Calculated properties

Formula, Space group, Functional, Result
CoInSn2, P-3m1, r²SCAN, cell volume V 85.36 Å³; number of atoms in the cell 4
Sr₂Pd₃In, R-3m, r²SCAN, unit cell volume (hexagonal axes) 396.2 Å³; number of formula units Z 3; volume per atom 22.01 Å³